Calculated properties

With r²SCAN, we obtain for Ga2AlNAs2 in P3m1 a unit cell volume of 110.2 Å³, a number of formula units Z of 1 and a volume per atom of 18.37 Å³.